First-principles data

Task: estimate the r2SCAN result for Na3P4 in R-3c.
Answer: energy separation ΔE to the next valence band 0.03 eV

Q: What does RPA+ on HSE06's orbitals give for S migration by the interstitial mechanism in Si3N4 (β-phase, charge -2) (remark: this method missed its lab check)?
A: The [0 0 1] migration barrier is 0.09 eV.

Q: What does r2SCAN give for the (110) facet of cubic BaGd2O4 in Fd-3m (terminated by a half-occupied layer of Gd over O)?
A: The vertical relaxation of surface gadolinium (negative towards the centre of the slab) is -0.12 Å.

Q: What does DD-r2SCANH with spin-orbit coupling give for LiNbO3-type magnesium metastannate?
A: The DD-r2SCANH minimum direct gap minus fundamental gap is 0.11 eV.

Task: estimate the r2SCAN result for rhombohedral AmHf(BO3)2 in R-3c.
Answer: number of electrons in occupied 2p states per B atom 1.0, band center ε_2p − E_VBM of occupied B states -8.68 eV, number of electrons in occupied 2p states per O atom 4.9 and band center ε_2p − E_VBM of occupied O states -6.98 eV

Task: estimate the r2SCAN result for AgGeIrO6 in C2/c.
Answer: number of electrons in occupied 5d states per Ir atom 6.1, Ir 5d-band center vs. EF (occupied states) -5.05 eV, number of electrons in occupied 2p states per O atom 4.8 and O 2p-band center vs. EF (occupied states) -3.76 eV

Q: What does r2SCAN give for the Mössbauer signal from 193Ir nuclei in orthorhombic Y6IrIn2 in Amm2?
A: The δ(Ir) relative to metallic Ir is 2.35 mm/s.

Task: estimate the r2SCAN+U result for CrVO5 in Pnma.
Answer: size of the V NMR quadrupolar coupling CQ 2.88 MHz and V NQR frequency ν_NQR (highest line) 0.585 MHz